Calculated properties

When Ti6Sn2N (space group P-3m1, #164) is calculated with DFT-r2SCAN, the cell volume per atom is 16.2 Å³/atom.

When BaSnF6 (space group Fm-3m) is calculated with PET-MAD-S 1.6 (machine-learned potential), the cell volume per atom is 24.0 Å³/atom.

When Ba2LaLuAl2O8 (space group P2_1, #4) is calculated with DFT-r2SCAN, the cell volume per atom is 14.2 Å³/atom.

When Sr5PbS6 (space group C2/m, #12) is calculated with r2SCAN+rVV10, the cell volume per atom is 27.1 Å³/atom.